Within r2SCAN+rVV10, cubic PbS(100)/tetragonal LaSF(001) is found to have an ideal work of separation (W_sep) of 0.96 J/m2, a shortest interfacial contact distance of 2.74 Å and an interfacial dipole shift of -1.08 eV.

orthorhombic CaTiO3(010)/tetragonal Ba3SiO5(110), fit 2 was studied in r2SCAN+rVV10, where its ideal work of separation (W_sep) equals 2.33 J/m2, its shortest interfacial contact distance equals 1.80 Å and its interfacial dipole shift equals 2.28 eV.